Calculated properties

compound; symmetry; theory; result
Cs2SeS4; C2; HSE06+D3; volume 33.8 Å³/atom
Hf2Fe5AlB2; P4/mbm; r2SCAN; "states at Fermi level with spin-orbit coupling 0.60 per eV per atom; cohesive energy with spin-orbit coupling 5.42 eV/atom"